First-principles data

r²SCAN+rVV10 gives BaCuSn2 (Cmcm) a volume of the conventional unit cell (16 atoms) of 430.2 Å³.

r2SCAN meta-GGA predicts that MgGa2S4 (Cmcm) has a unit cell volume of 494.6 Å³ and a number of atoms in the cell of 28.

r2SCAN meta-GGA gives CoPd2S4 (No. 227) a unit-cell volume of 952.6 Å³ and a number of formula units Z of 8.

SevenNet-l3i5 (machine-learned potential) predicts that ThCr2Si2-type BaPd2As2 (I4/mmm) has a unit-cell volume (Z = 2) of 219.4 Å³ and a volume per atom of 21.94 Å³.